Computed values

formula & space group & case & functional & result \\
\hline
Sc$_{3}$RuIn$_{3}$Sn$_{2}$ & P$\bar{6}$2m & - & DFT-r2SCAN & field gradient Vzz (Sc) -2.07 ×10²¹ V/m²; field gradient's asymmetry (Sc) 0.35; quadrupole coupling size (Sc) 11.0 MHz; highest NQR line (Sc) 2.33 MHz; field gradient Vzz (Ru) 3.98 ×10²¹ V/m²; field gradient's asymmetry (Ru) 0.00 \\
rubidium tungstate (Rb$_{2}$WO$_{4}$) & C2/m & (001) surface plane, top layer O, then O and Rb, from the bulk band edges & DFT-HSE06 & surface ionization energy 7.53 eV \\
La$_{2}$PdCuAl$_{4}$ & Amm2 & - & r2SCAN+SOC & density of states within about 0.2 eV of the Fermi level 0.389 states/eV per atom \\
ZrMg2Ga & I4/mmm & - & PET-OMAD-S (machine-learned potential) & formation energy -0.11 eV per atom \\
MgTiV(PO$_{4}$)$_{3}$ & Cc & - & r2SCAN+U & effective density of valence states at 300 K 2.2e+20 per cm³; distance to the next valence band of its spin 0.02 eV; distance to the valence top of the other spin 1.86 eV \\
Fr2ZnSe2 & Ibam & - & r2SCAN+rVV10 & electron density of states mass 0.21 m_e; effective density of conduction states at 300 K 2.4e+18 per cm³; distance to the next conduction band 1.53 eV; hole mass 2.1 m_e; hole density of states mass 4.7 m_e; effective density of valence states at 300 K 2.6e+20 per cm³ \\
ZnNbF$_{6}$ & P312 & - & DFT (LDA) & lowest optical phonon at the zone centre (negative if imaginary) 103.5 cm⁻¹ \\
LiVO2(TeO3) & P212121 & V vacancy & r2SCAN with HSE06 band edges & transition level above valence band (0/-1) 1.49 eV; transition level below conduction band (0/-1) 2.53 eV; transition level above valence band (-1/-3) 2.04 eV; transition level below conduction band (-1/-3) 1.98 eV; transition level above valence band (-3/-5) 3.04 eV; transition level below conduction band (-3/-5) 0.98 eV \\
trigonal Ac1 Hf1 O6 U1 & P-31c, #163 & - & r2SCAN+U & nearest neighbours (Hf–O) 2.09 Å; nearest neighbours (U–O) 2.16 Å; nearest neighbours (Ac–O) 2.56 Å \\
BaAgAl & C2/m & - & DFT-r2SCAN & reflectance (450 nm) 50 %; reflectance (550 nm) 49 %; reflectance (633 nm) 51 %; reflectance (650 nm) 51 % \\
AgInO(SeO4) & C2/c & - & DFT-HSE06 & electronic permittivity 3.44; refractive index 1.85; birefringence 0.074; reflectance below the gap 0.090; electronic polarisability 12.1 Å³ per formula unit \\
Pd5Se8 & F-43m & - & DFT-r2SCAN & absorption of a small sphere in water (400 to 700 nm) 16 μm²/μm³; absorption of a small sphere in water (700 to 1350 nm) 4.2 μm²/μm³ \\